Compound & Theory & Remark & Electron self-trapping energy [eV] \\
\hline
hexagonal ErGaO$_{3}$ & DFT-r2SCAN & no self-trapped carrier was found & 0.00 \\